Calculated properties

AgSbBr4 (space group C2/c)
functional: r2SCAN+rVV10
conventional cell volume: 727.0 Å³
number of atoms in the cell: 24

Sr2SF2 (space group P-3m1)
functional: optB86b-vdW
conventional cell volume (Z = 1): 102.7 Å³

YIn2AlN4 (space group I4/mmm)
functional: PET-OMAD-S (machine-learned potential)
conventional cell volume: 193.9 Å³
number of atoms in the cell: 16

Hf2W2C3 (space group P-1)
functional: r²SCAN
conventional cell volume: 88.47 Å³
number of formula units Z: 1

rock-salt KF
functional: GGA-PBEsol
conventional cell volume (Z = 4): 148.3 Å³

GaP (space group R-3m)
functional: GFN1-xTB (tight binding)
conventional cell volume (hexagonal axes): 282.6 Å³
number of formula units Z: 6
volume per atom: 23.55 Å³

TlBa2CuO5 (space group P4/mmm)
functional: r²SCAN
conventional cell volume: 138.1 Å³
number of formula units Z: 1
volume per atom: 15.34 Å³

MgMnSc4Se8 (space group F-43m)
functional: GGA-PBEsol
conventional cell volume (56 atoms): 1340 Å³

MgHgTeSe (space group Pm)
functional: PET-OMAD-S (machine-learned potential)
conventional cell volume: 244.7 Å³
number of formula units Z: 2

Ni2AuCuIn2 (space group P-6m2)
functional: LDA
conventional cell volume (6 atoms): 89.36 Å³

Zr2GaN (space group P63/mmc)
functional: r²SCAN
conventional cell volume: 128.7 Å³
number of atoms in the cell: 8

YIrAl2 (space group Cmcm)
functional: r²SCAN
conventional cell volume: 304.8 Å³
number of atoms in the cell: 16

HfZr2SiO8 (space group Amm2)
functional: GGA-PBEsol
conventional cell volume (24 atoms): 254.2 Å³
volume per atom: 10.59 Å³

tetragonal AgGaS2
functional: LDA
conventional cell volume: 328.1 Å³
number of atoms in the cell: 16

ordered Mg0.75Zn0.25O (space group P4/mmm)
functional: GGA-PBE
conventional cell volume (8 atoms): 77.98 Å³

Pb3SSe2 (space group C2/c)
functional: CAM-B3LYP
conventional cell volume (Z = 4): 700.6 Å³